crystal, system, functional, remark, "vertical charge transition level above the VBM, charge -1 to 0 [eV]", "EC − Et, vertical transition -1 → 0 [eV]"
amorphous Ga2O3, "interstitial O, mean over sites", HSE06, this method missed its lab check; a learned potential made the glass; only 1 of 6 sites gave a value, -0.12, 3.84